Compound; Symmetry; Functional; Result
Ti5C2S; Pmmn; r2SCAN; "unit cell volume (32 atoms) 436.2 Å³; volume per atom 13.63 Å³"
Sc2ZnGeO6; No. 148; SevenNet-0 (machine-learned potential); unit cell volume (hexagonal axes, 30 atoms) 334.8 Å³
TaSi3C2Ge2; No. 6; PBEsol; "unit cell volume 122.9 Å³; number of formula units Z 1"
Ga4As3P; No. 215; r2SCAN; unit cell volume (8 atoms) 176.7 Å³
Pd3Hg; No. 139; PBEsol; "unit cell volume 125.9 Å³; number of formula units Z 2"
PbAuO2; No. 2; r2SCAN; unit cell volume (8 atoms) 138.6 Å³
rock salt SnSe; No. 225; r2SCAN; "unit cell volume 216.9 Å³; number of formula units Z 4"
V4BAsP; No. 189; PBE; "unit cell volume (21 atoms) 267.5 Å³; volume per atom 12.74 Å³"
WO3; P4/nmm; PBE; "unit cell volume 114.7 Å³; number of formula units Z 2"
VFe2C; No. 33; SevenNet-0 (machine-learned potential); unit cell volume (Z = 4) 159.6 Å³
Zr6Co2N; No. 14; r2SCAN; unit cell volume (18 atoms) 325.1 Å³
Cr2PtAu; No. 47; PBE; unit cell volume (Z = 1) 60.48 Å³